DFT results

r2SCAN+rVV10 gives CrNaCs₂F₆ (space group Fm3̄m) a net magnetic moment of 3.0 μB/formula unit. r2SCAN+rVV10 gives PtLaSi (space group P6̄m2) a net magnetic moment of 0.00 μB/formula unit. r2SCAN+U+rVV10 predicts that MoKFr₂Cl₆ (space group Fm3̄m) has a net magnetic moment of 0.00 μB/formula unit. DFT-r2SCAN predicts that Ga₃Si₂P₃ (space group R3m) has a net magnetic moment of 0.00 μB/formula unit. HSE06+D3 gives gadolinium orthoferrite (FeGdO₃) (remark: in its own antiferromagnetic order) a net magnetic moment of 0.00 μB/formula unit. DFT-HSE06 gives TaFe2B (space group Cmcm) (remark: other calculations of this phase find no net moment) a net magnetic moment of 4.71 μB/formula unit. DFT-HSE06 gives Fe3MgSn2 (space group P6/mmm) (remark: another spin order may be lower) a net magnetic moment of 7.89 μB/formula unit. DFT-r2SCAN gives LaRh3Pb2 (space group P6/mmm) a net magnetic moment of 0.00 μB/formula unit. DFT-r2SCAN predicts that RhNi₃Zr₄ (space group Pmm2) has a net magnetic moment of 0.00 μB/formula unit. DFT-PBE gives W₄B₂P₃ (space group Pmm2) a net magnetic moment of 0.00 μB/formula unit. DFT-PBEsol gives HfNi8 (space group I4/mmm) a net magnetic moment of 1.86 μB/formula unit. DFT-HSE06 gives Pd₃Na₂O₄ (space group Immm) a net magnetic moment of 0.00 μB/formula unit. DFT-r2SCAN predicts that WBe₃O₆ (space group R3) has a net magnetic moment of 0.00 μB/formula unit. r2SCAN+rVV10 gives half-Heusler ScNiSb (space group F-43m) a net magnetic moment of 0.00 μB/formula unit. r2SCAN+U gives NbTi₂O₅ (space group P4/mmm) (remark: the magnetic order is undecided) a net magnetic moment of 1.00 μB/formula unit. vdW-DF3-opt2 gives Cr₂MgO₄ (space group Cmcm) (remark: in its own antiferromagnetic order) a net magnetic moment of 0.00 μB/formula unit. r2SCAN+rVV10 gives PtSi₂As₂ (space group P2₁/c) a net magnetic moment of 0.00 μB/formula unit. DFT-r2SCAN predicts that NiCa₂O₄ (space group I4/mmm) has a net magnetic moment of 0.18 μB/formula unit. DFT-r2SCAN gives Be₇MgO₈ (space group P3m1) a net magnetic moment of 0.00 μB/formula unit. DFT-PBEsol gives ScPdO₂ (space group R3̄m) a net magnetic moment of 0.00 μB/formula unit. HSEsol gives terbium iron garnet (Fe₅Tb₃O₁₂) (remark: 4f moments left out) a net magnetic moment of 5.0 μB/formula unit. DFT-HSE06 gives V₃Hf₃C₅N (space group P4/mmm) (remark: doubtful; another spin order may be lower) a net magnetic moment of 3.02 μB/formula unit. DFT-r2SCAN gives Cr₂BaLi₂O₈ (space group R3̄) a net magnetic moment of 0.00 μB/formula unit. DFT-r2SCAN predicts that orthorhombic LaYO3 (space group Pnma) has a net magnetic moment of 0.00 μB/formula unit. r2SCANh predicts that Ti₇La₄Pb₄O₂₄ (space group I4/mmm) has a net magnetic moment of 0.00 μB/formula unit. r2SCAN+rVV10 gives IrY (space group Cmcm) a net magnetic moment of 0.00 μB/formula unit. DFT-r2SCAN predicts that CrRu₂Ba₃O₉ (space group P6₃/mmc) has a net magnetic moment of 0.00 μB/formula unit. r2SCAN+rVV10 predicts that CdBaAsF (space group P4/nmm) has a net magnetic moment of 0.00 μB/formula unit. DFT-r2SCAN predicts that Ni₁₇La₂ (space group R3̄m) has a net magnetic moment of 8.83 μB/formula unit. r2SCAN+rVV10 predicts that AlAgCl₄ (space group I4̄) has a net magnetic moment of 0.00 μB/formula unit. mBEEF gives TiMn2Se6 (space group P-3m1) a net magnetic moment of 6.00 μB/formula unit. DFT-r2SCAN predicts that Mn₄SrO₇ (space group C2/c) (remark: another spin order may be lower) has a net magnetic moment of 15.98 μB/formula unit.